{"formula": "Cu2HgGeSeS3", "sg": "Cm", "xc": "r2SCAN meta-GGA", "bulk modulus [GPa]": 73}
{"formula": "VS3O9", "sg": "Cc", "xc": "r2SCAN+U", "bulk modulus [GPa]": 32}
{"formula": "cubic YOF", "sg": "F-43m", "xc": "r2SCAN meta-GGA", "bulk modulus [GPa]": 156}
{"formula": "CdMn2I6", "sg": "P-31m", "xc": "r2SCAN+U+rVV10", "bulk modulus [GPa]": 19}
{"formula": "Ti2Cu2Co2ZnAl", "sg": "P-4m2", "case": "in the Ti2Ir2Co2ZnAl lattice", "xc": "r2SCAN meta-GGA", "bulk modulus [GPa]": 132}
{"formula": "Y4SeTe2", "sg": "R-3m", "xc": "r2SCAN meta-GGA", "bulk modulus [GPa]": 61}
{"formula": "Ti2PdSi2", "sg": "Immm", "xc": "PET-OMAD-S (machine-learned potential)", "bulk modulus [GPa]": 151}
{"formula": "ScSbSe3", "sg": "R3m", "xc": "r2SCAN+rVV10", "bulk modulus [GPa]": 38}
{"formula": "SrCu2(BO3)2", "sg": "I-42m", "xc": "r2SCAN+U", "bulk modulus [GPa]": 84}
{"formula": "CaLa2Te3", "sg": "P-3m1", "xc": "DFT (PBEsol)", "bulk modulus [GPa]": 52}
{"formula": "La3Ru2Au", "sg": "P4/mmm", "xc": "r2SCAN meta-GGA", "bulk modulus [GPa]": 84}
{"formula": "Ba2MgF6", "sg": "P-3m1", "xc": "r2SCAN meta-GGA", "bulk modulus [GPa]": 79}